Calculated properties

According to DFT (LDA), Cs2PdF6 in #225 has a conventional cell volume of 637.0 Å³, a number of formula units Z of 4 and a volume per atom of 17.69 Å³.
According to optB88-vdW, hydrogen trititanate (Ti3O5(OH)2) in #12 has a conventional cell volume (48 atoms) of 560.6 Å³.
At the HSE06+D3(BJ) level, ZnSb2S in #160 shows a conventional cell volume (hexagonal axes) of 312.1 Å³ and a number of formula units Z of 3.
At the DFT-PBEsol level, Cs2TaVCl12 in P2/m shows a conventional cell volume of 489.9 Å³, a number of atoms in the cell of 16 and a volume per atom of 30.62 Å³.
At the SevenNet-l3i5 (machine-learned potential) level, TaV5C4 in P4/m shows a conventional cell volume (10 atoms) of 98.79 Å³.
According to MACE-MPA-0 (machine-learned potential), CsYNi4As4 in #12 has a conventional cell volume (20 atoms) of 421.5 Å³.
At the Buckingham (force field) level, anatase TiO2 in I41/amd shows a conventional cell volume (Z = 4) of 136.0 Å³.
At the SevenNet-0 (machine-learned potential) level, Sc4InSnC2 in #187 shows a conventional cell volume (Z = 1) of 149.4 Å³.
At the DFT-PBEsol level, Mn2Fe3Pt2Ni3 in #99 (remark: not the ground state) shows a conventional cell volume of 119.0 Å³, a number of formula units Z of 1 and a volume per atom of 11.90 Å³.
According to r²SCAN+rVV10, NbWSe2Te2 in #156 has a conventional cell volume of 143.9 Å³ and a number of atoms in the cell of 6.
At the hybrid DFT (HSE06) level, ZnGa3ON3 in #1 shows a conventional cell volume of 369.3 Å³ and a number of atoms in the cell of 32.
At the DFT-PBEsol level, Ni7As2Te in #139 shows a conventional cell volume (Z = 2) of 257.6 Å³ and a volume per atom of 12.88 Å³.